{"formula": "CoPtO3", "sg": "Cmmm", "xc": "r2SCAN+U", "energy of formation [eV/atom]": -0.92}
{"formula": "InBNAs", "sg": "R3m, No. 160", "xc": "LAK", "remark": "doubtful: it includes the strain energy of another functional's geometry", "energy of formation [eV/atom]": 0.02}